Simulation summary

rhombohedral Sr₂Au₃Ge in R3̄m
functional: MACE-MPA-0 (machine-learned potential)
elastic constant C44: 11.85 GPa
Poisson's ratio (Hill average): 0.362
longitudinal speed of sound in a polycrystal: 2.652 km/s
transverse speed of sound in a polycrystal: 1.232 km/s
elastic Debye temperature: 144.4 K

trigonal Hf₂ZrSnSe₈ in P3m1
functional: PET-OMat-S+D3(BJ) (machine-learned potential)
elastic constant C44: 13.94 GPa
Poisson's ratio (Hill average): 0.233

trigonal Rb₂MgFeH₆ in P3̄m1
functional: r²SCAN
elastic constant C44: 7.25 GPa
Poisson's ratio (Hill average): 0.243
longitudinal speed of sound in a polycrystal: 3.861 km/s
transverse speed of sound in a polycrystal: 2.251 km/s
elastic Debye temperature: 302.1 K

tetragonal BaMg₂Zn₂ in I4/mmm
functional: PET-MAD-S 1.6 (machine-learned potential)
elastic constant C44: 21.73 GPa
Poisson's ratio (Hill average): 0.332

tetragonal CdZn₃Se₄ in I4̄2m
functional: PET-MAD-S 1.6 (machine-learned potential)
elastic constant C44: 34.47 GPa
Poisson's ratio (Hill average): 0.307
longitudinal speed of sound in a polycrystal: 4.117 km/s
transverse speed of sound in a polycrystal: 2.173 km/s
elastic Debye temperature: 250.3 K

tetragonal Ga₂AlNP₂ in I4̄m2
functional: PET-OMat-S (machine-learned potential)
elastic constant C44: 70.87 GPa
Poisson's ratio (Hill average): 0.249
Vickers hardness (empirical estimate): 8.662 GPa
longitudinal speed of sound in a polycrystal: 6.691 km/s
transverse speed of sound in a polycrystal: 3.867 km/s
elastic Debye temperature: 492.4 K

trigonal CdHg₅S₂Te₄ in P3m1
functional: MACE-MPA-0 (machine-learned potential)
elastic constant C44: 11.55 GPa
Poisson's ratio (Hill average): 0.334
longitudinal speed of sound in a polycrystal: 2.824 km/s
transverse speed of sound in a polycrystal: 1.409 km/s
elastic Debye temperature: 145.8 K

tetragonal Cu₂Ag in I4/mmm, constrained to the Pd₂Ag lattice
functional: PET-OMat-S (machine-learned potential)
elastic constant C44: 19.57 GPa
Poisson's ratio (Hill average): 0.324
longitudinal speed of sound in a polycrystal: 2.960 km/s
transverse speed of sound in a polycrystal: 1.510 km/s
elastic Debye temperature: 199.6 K

rhombohedral Mg₃Al₂S₅Se in R3
functional: SevenNet-l3i5 (machine-learned potential)
elastic constant C44: 16.42 GPa
Poisson's ratio (Hill average): 0.305
longitudinal speed of sound in a polycrystal: 5.274 km/s
transverse speed of sound in a polycrystal: 2.792 km/s
elastic Debye temperature: 321.8 K

CrFePd2Pt4 in P4/mmm
functional: MACE-MPA-0 (machine-learned potential)
elastic constant C44: 117.7 GPa
highest zone-centre vibration of the computed cell: 203.8 cm⁻¹
energy of mixing from CrFePt6 and CrFePd6 in the P4/mmm structure: -16.19 meV/atom
Poisson's ratio (Hill average): 0.312
longitudinal speed of sound in a polycrystal: 4.710 km/s
transverse speed of sound in a polycrystal: 2.460 km/s

ZrRh2Ni in P4/mmm
functional: SevenNet-l3i5 (machine-learned potential)
elastic constant C44: 65.51 GPa
Poisson's ratio (Hill average): 0.355
longitudinal speed of sound in a polycrystal: 5.255 km/s
transverse speed of sound in a polycrystal: 2.494 km/s
elastic Debye temperature: 338.4 K

tetragonal YPt₅Al₂ in I4/mmm
functional: PET-OMat-S (machine-learned potential)
elastic constant C44: 81.35 GPa
Poisson's ratio (Hill average): 0.321
longitudinal speed of sound in a polycrystal: 4.265 km/s
transverse speed of sound in a polycrystal: 2.190 km/s
elastic Debye temperature: 289.4 K

rhombohedral Sr₂Rh₃Al in R3̄m
functional: PET-OMat-S (machine-learned potential)
elastic constant C44: 24.87 GPa
Poisson's ratio (Hill average): 0.327
longitudinal speed of sound in a polycrystal: 4.359 km/s
transverse speed of sound in a polycrystal: 2.211 km/s
elastic Debye temperature: 273.0 K

tetragonal Cr₅Ir in P4/mmm
functional: MACE-MPA-0 (machine-learned potential)
elastic constant C44: 113.9 GPa
Poisson's ratio (Hill average): 0.281
longitudinal speed of sound in a polycrystal: 5.813 km/s
transverse speed of sound in a polycrystal: 3.209 km/s
elastic Debye temperature: 459.5 K

Rh3Pt5 in I-4m2
functional: PET-OMAD-S (machine-learned potential)
elastic constant C44: 121.1 GPa
Poisson's ratio (Hill average): 0.326
longitudinal speed of sound in a polycrystal: 4.699 km/s
transverse speed of sound in a polycrystal: 2.389 km/s
elastic Debye temperature: 327.6 K

rhombohedral ZnGeIn₄O₈ in R3m
functional: GGA-PBEsol
elastic constant C44: 42.55 GPa
Poisson's ratio (Hill average): 0.348
longitudinal speed of sound in a polycrystal: 5.495 km/s
transverse speed of sound in a polycrystal: 2.653 km/s
elastic Debye temperature: 375.8 K

trigonal In₃TePS in P3m1
functional: SevenNet-l3i5 (machine-learned potential)
elastic constant C44: 25.36 GPa
Poisson's ratio (Hill average): 0.316
longitudinal speed of sound in a polycrystal: 3.732 km/s
transverse speed of sound in a polycrystal: 1.938 km/s
elastic Debye temperature: 222.7 K

tetragonal CrFe₂Ru in I4/mmm
functional: MACE-MPA-0 (machine-learned potential)
elastic constant C44: 134.3 GPa
Poisson's ratio (Hill average): 0.260
longitudinal speed of sound in a polycrystal: 5.280 km/s
transverse speed of sound in a polycrystal: 3.007 km/s
elastic Debye temperature: 436.0 K

rhombohedral Sr₂OsBiO₆ in R3̄, constrained to the Ba₂OsBiO₆ lattice
functional: r²SCAN
elastic constant C44: 39.60 GPa
largest spin moment on one atom: 2.172 μB
Poisson's ratio (Hill average): 0.329
longitudinal speed of sound in a polycrystal: 4.677 km/s
transverse speed of sound in a polycrystal: 2.362 km/s
elastic Debye temperature: 316.6 K

MoGe in P4/nmm
functional: PET-OMAD-S (machine-learned potential)
elastic constant C44: 155.3 GPa
Poisson's ratio (Hill average): 0.250
longitudinal speed of sound in a polycrystal: 5.991 km/s
transverse speed of sound in a polycrystal: 3.457 km/s
elastic Debye temperature: 464.4 K

rhombohedral CsNaS in R3̄m
functional: PET-OMAD-S (machine-learned potential)
elastic constant C44: 11.12 GPa
Poisson's ratio (Hill average): 0.273
longitudinal speed of sound in a polycrystal: 2.642 km/s
transverse speed of sound in a polycrystal: 1.475 km/s
elastic Debye temperature: 151.9 K

BaNi3 in R-3m
functional: PET-OMat-S (machine-learned potential)
elastic constant C44: 10.23 GPa
Poisson's ratio (Hill average): 0.313

trigonal Ta₃Co₂Cu in P3̄m1
functional: PET-OMat-S (machine-learned potential)
elastic constant C44: 14.01 GPa
Poisson's ratio (Hill average): 0.412
longitudinal speed of sound in a polycrystal: 4.128 km/s
transverse speed of sound in a polycrystal: 1.599 km/s
elastic Debye temperature: 221.1 K

tetragonal TaMoN in P4/nmm
functional: PET-OMAD-S (machine-learned potential)
elastic constant C44: 143.0 GPa
Poisson's ratio (Hill average): 0.278
longitudinal speed of sound in a polycrystal: 6.261 km/s
transverse speed of sound in a polycrystal: 3.472 km/s
elastic Debye temperature: 501.2 K